Simulation summary

Q: What does r2SCAN meta-GGA give for FeB-type titanium monosilicide?
A: The lowest principal resistivity ρ_min at 300 K (phonon scattering only) is 20.27 μΩ-cm.

Task: estimate the DFT (PBEsol) result for tetragonal PdAu2Hg in P4/mmm, No. 123.
Answer: lowest principal resistivity ρ_min at 300 K (phonon scattering only) 3.78 μΩ-cm, electrical resistivity anisotropy ratio (max/min) 2.57, Ziman resistivity ρe-ph at T = 77 K 1.00 μΩ-cm, relative temperature coefficient of the electron-phonon resistivity, d(ln ρ)/dT, at 300 K 0.34 % per K, Drude scattering time τ at 300 K 31.9 fs and Drude plasma frequency ωp from PBEsol 5.69 eV

Task: estimate the DFT (PBEsol) result for tetragonal LuRhIn5 in P4/mmm, No. 123.
Answer: lowest principal resistivity ρ_min at 300 K (phonon scattering only) 13.75 μΩ-cm, electrical resistivity anisotropy ratio (max/min) 1.54, Ziman resistivity ρe-ph at T = 77 K 3.15 μΩ-cm, relative temperature coefficient of the electron-phonon resistivity, d(ln ρ)/dT, at 300 K 0.35 % per K, Drude scattering time τ at 300 K 12.3 fs and Drude plasma frequency ωp from PBEsol 5.06 eV

Task: estimate the r2SCAN meta-GGA result for tetragonal ThSbTe in P4/nmm, No. 129.
Answer: lowest principal resistivity ρ_min at 300 K (phonon scattering only) 21.36 μΩ-cm, electrical resistivity anisotropy ratio (max/min) 21.98, phonon contribution to the resistivity at 77 K (Ziman formula, r2SCAN meta-GGA) 6.40 μΩ-cm, r2SCAN phonon-limited TCR at 300 K 0.34 % per K, r2SCAN Drude scattering time τ at 300 K 9.1 fs and unscreened plasma frequency ωp from the r²SCAN functional 4.15 eV

Q: What does DFT (PBEsol) give for ScVB4 in P6/mmm?
A: The lowest principal resistivity ρ_min at 300 K (phonon scattering only) is 8.35 μΩ-cm, the electrical resistivity anisotropy ratio (max/min) is 2.12, the Ziman resistivity ρe-ph at T = 77 K is 0.31 μΩ-cm, the relative temperature coefficient of the electron-phonon resistivity, d(ln ρ)/dT, at 300 K is 0.55 % per K, the Drude scattering time τ at 300 K is 33.1 fs and the Drude plasma frequency ωp from PBEsol is 3.82 eV.

Q: What does DFT (PBEsol) give for hexagonal KAu2Zn3 in P6/mmm, No. 191?
A: The lowest principal resistivity ρ_min at 300 K (phonon scattering only) is 6.50 μΩ-cm, the electrical resistivity anisotropy ratio (max/min) is 4.84, the Ziman resistivity ρe-ph at T = 77 K is 3.05 μΩ-cm, the relative temperature coefficient of the electron-phonon resistivity, d(ln ρ)/dT, at 300 K is 0.34 % per K, the Drude scattering time τ at 300 K is 10.5 fs and the Drude plasma frequency ωp from PBEsol is 5.82 eV.

Task: estimate the DFT (PBEsol) result for tetragonal CaNi2Si2 in I4/mmm, No. 139.
Answer: lowest principal resistivity ρ_min at 300 K (phonon scattering only) 11.62 μΩ-cm, electrical resistivity anisotropy ratio (max/min) 1.11 and resistivity of a square wire of width 8 nm at 300 K 21.4 μΩ-cm

Task: estimate the r2SCAN meta-GGA result for tetragonal ZnAl in P4/nmm, No. 129.
Answer: lowest principal resistivity ρ_min at 300 K (phonon scattering only) 3.50 μΩ-cm, electrical resistivity anisotropy ratio (max/min) 1.56, phonon contribution to the resistivity at 77 K (Ziman formula, r2SCAN meta-GGA) 0.56 μΩ-cm, r2SCAN phonon-limited TCR at 300 K 0.373 % per K, r2SCAN Drude scattering time τ at 300 K 11.4 fs and unscreened plasma frequency ωp from the r²SCAN functional 10.38 eV

Task: estimate the DFT (PBEsol) result for tetragonal BaOs2As2 in I4/mmm, No. 139.
Answer: lowest principal resistivity ρ_min at 300 K (phonon scattering only) 39.56 μΩ-cm, electrical resistivity anisotropy ratio (max/min) 6.71, Ziman resistivity ρe-ph at T = 77 K 11.58 μΩ-cm, relative temperature coefficient of the electron-phonon resistivity, d(ln ρ)/dT, at 300 K 0.35 % per K, Drude scattering time τ at 300 K 10.4 fs and Drude plasma frequency ωp from PBEsol 2.92 eV

Task: estimate the r2SCAN meta-GGA result for hexagonal Ti2PdN in P6_3/mmc, No. 194.
Answer: lowest principal resistivity ρ_min at 300 K (phonon scattering only) 31.26 μΩ-cm

Task: estimate the DFT (PBEsol) result for hexagonal TiVB4 in P6/mmm, No. 191.
Answer: lowest principal resistivity ρ_min at 300 K (phonon scattering only) 7.13 μΩ-cm, electrical resistivity anisotropy ratio (max/min) 1.14, Ziman resistivity ρe-ph at T = 77 K 0.27 μΩ-cm, relative temperature coefficient of the electron-phonon resistivity, d(ln ρ)/dT, at 300 K 0.51 % per K, Drude scattering time τ at 300 K 20.8 fs and Drude plasma frequency ωp from PBEsol 5.62 eV

Task: estimate the DFT (PBEsol) result for orthorhombic LuGaC in Cmcm, No. 63.
Answer: lowest principal resistivity ρ_min at 300 K (phonon scattering only) 12.68 μΩ-cm, electrical resistivity anisotropy ratio (max/min) 3.03, Ziman resistivity ρe-ph at T = 77 K 2.90 μΩ-cm, relative temperature coefficient of the electron-phonon resistivity, d(ln ρ)/dT, at 300 K 0.41 % per K, Drude scattering time τ at 300 K 27.4 fs and Drude plasma frequency ωp from PBEsol 2.90 eV

Task: estimate the DFT (PBEsol) result for trigonal CsSn2 in P-3m1, No. 164.
Answer: lowest principal resistivity ρ_min at 300 K (phonon scattering only) 78.09 μΩ-cm, electrical resistivity anisotropy ratio (max/min) 2.40, Ziman resistivity ρe-ph at T = 77 K 22.77 μΩ-cm, relative temperature coefficient of the electron-phonon resistivity, d(ln ρ)/dT, at 300 K 0.34 % per K, Drude scattering time τ at 300 K 6.4 fs and Drude plasma frequency ωp from PBEsol 2.82 eV

Task: estimate the DFT (PBEsol) result for hexagonal AgZn3 in P6_3/mmc, No. 194.
Answer: lowest principal resistivity ρ_min at 300 K (phonon scattering only) 4.60 μΩ-cm, electrical resistivity anisotropy ratio (max/min) 1.09, Ziman resistivity ρe-ph at T = 77 K 0.94 μΩ-cm, relative temperature coefficient of the electron-phonon resistivity, d(ln ρ)/dT, at 300 K 0.35 % per K, Drude scattering time τ at 300 K 12.5 fs and Drude plasma frequency ωp from PBEsol 8.95 eV